Calculated properties

SiAs4S4 in I-4, #82, carriers: holes | full matrix elements in PBEsol, on HSE06's bands | hole mobility calculated with full matrix elements 49 cm² V⁻¹ s⁻¹